| formula | theory | remark | result |
|---|---|---|---|
| F-43m GaN(111)A on P63/mmc MoS2(0001) | r²SCAN+rVV10 | - | W_sep 0.605 J m-2; minimum atom–atom distance between film and substrate 1.59 Å; potential step due to the interface dipole -0.0328 eV |
| HfN(100)/IrO2(110) | r²SCAN+rVV10 | - | W_sep 4.68 J m-2; minimum atom–atom distance between film and substrate 2.09 Å; ΔΦ (HfN relative to IrO2) -3.88 eV |
| NdCd(110)/MgSiAs2(100) | r²SCAN+rVV10 | this method failed a lab check: work of separation | W_sep 2.03 J m-2 |
| InGaSb2(100) [zincblende (110)]/K2S(111) | r²SCAN+rVV10 | - | W_sep 0.19 J m-2; minimum atom–atom distance between film and substrate 3.46 Å; potential step due to the interface dipole 1.00 eV |
| Pm-3m SrTiO3(100) on C2/m As2Te3(100) | r²SCAN+rVV10 | - | W_sep 0.29 J m-2; minimum atom–atom distance between film and substrate 2.91 Å; potential step due to the interface dipole 0.47 eV |
| tetragonal YSi2(101)/TiSi(110) | r²SCAN+rVV10 | - | W_sep 2.34 J m-2; minimum atom–atom distance between film and substrate 2.37 Å; ΔΦ (YSi2 relative to TiSi) -0.723 eV |
| V(110)/ThO2(110) | r²SCAN+rVV10 | this method failed a lab check: a work of adhesion's change between two substrates | W_sep 1.82 J m-2; effective work of adhesion min(W_sep, 2γ_metal) 1.82 J m-2; contact angle 112 ° |
| Cu(001) on TaN-ended Ta2N(−12−11) (ε-Fe2N structure) | r²SCAN+rVV10 | - | W_sep 3.35 J m-2; effective work of adhesion min(W_sep, 2γ_metal) 3.35 J m-2; contact angle 48.9 °; equilibrium interface separation deq 2.08 Å |
| Pnma IrSi(010) on I-42d ZnSiAs2(101) | r²SCAN+rVV10 | this method failed a lab check: work of separation | W_sep 1.66 J m-2 |
| ScNiSb(110)/Ca2PI(10-14) | r²SCAN+rVV10 | - | W_sep 0.878 J m-2; minimum atom–atom distance between film and substrate 2.63 Å; potential step due to the interface dipole 1.09 eV |
| RuO2(110)/YPO4(110) | r²SCAN+rVV10 | this method failed a lab check: work of separation | W_sep 0.94 J m-2 |
| VP(10-10)/NbSe2(0001) | r²SCAN+rVV10 | - | W_sep 0.59 J m-2; minimum atom–atom distance between film and substrate 2.58 Å; ΔΦ (VP relative to NbSe2) -0.86 eV |
| Cmcm NiB(010) on Fm-3m PaN(111) | r²SCAN+rVV10 | - | W_sep 3.73 J m-2; minimum atom–atom distance between film and substrate 2.75 Å; ΔΦ (NiB relative to PaN) 1.90 eV |
| Fm-3m Pt(111) on P63mc MoN(11-20), fit 2 | r²SCAN+rVV10 | - | W_sep 3.87 J m-2; minimum atom–atom distance between film and substrate 2.09 Å; ΔΦ (Pt relative to MoN) 1.67 eV |
| Fm-3m Cu(111) on I-42d CuAlS2(101), fit 2 | r²SCAN+rVV10 | this method failed a lab check: work of separation | W_sep 1.28 J m-2 |
| Ba3V2O8(0001)/ScAl3N4(010) [wurtzite (11-20)] | r²SCAN+rVV10 | - | W_sep 0.910 J m-2; minimum atom–atom distance between film and substrate 1.88 Å; potential step due to the interface dipole -2.28 eV |
| Bi12SiO20(110)/Ag2BaS2(10-11) | r²SCAN+rVV10 | - | W_sep 0.77 J m-2; minimum atom–atom distance between film and substrate 2.34 Å; potential step due to the interface dipole 0.19 eV |
| CaAg(010)/Cu(111) | r²SCAN+rVV10 | - | W_sep 2.00 J m-2; minimum atom–atom distance between film and substrate 2.62 Å; ΔΦ (CaAg relative to Cu) -2.04 eV |
| Mo3Te4(01-12)/Cu(110), coincidence cell 2 | r²SCAN+rVV10 | - | W_sep 1.23 J m-2; minimum atom–atom distance between film and substrate 2.47 Å; ΔΦ (Mo3Te4 relative to Cu) 0.712 eV |
| Im-3m W(110) on Fm-3m LuS(100) | r²SCAN+rVV10 | - | W_sep 2.41 J m-2; minimum atom–atom distance between film and substrate 2.66 Å; ΔΦ (W relative to LuS) 2.53 eV |
| tetragonal YSi2(001)/Fe3Al(100), coincidence cell 3 | r²SCAN+rVV10 | - | W_sep 3.49 J m-2; minimum atom–atom distance between film and substrate 2.30 Å; ΔΦ (YSi2 relative to Fe3Al) 0.544 eV |
| Ni3Sn4(001)/WC(10-10) | r²SCAN+rVV10 | - | W_sep 2.99 J m-2; minimum atom–atom distance between film and substrate 2.04 Å; ΔΦ (Ni3Sn4 relative to WC) -1.04 eV |
| RbHoO2(0001)/GaS(0001) | r²SCAN+rVV10 | - | W_sep 0.261 J m-2; minimum atom–atom distance between film and substrate 3.64 Å; potential step due to the interface dipole -2.39 eV |
| VH2(111)/Al5C3N(0001) | r²SCAN+rVV10 | this method failed a lab check: work of separation | W_sep 0.60 J m-2 |